First-principles data

Within r²SCAN, Li2CuSi [F-43m] is found to have a net magnetic moment μ of 0.00 μB/atom.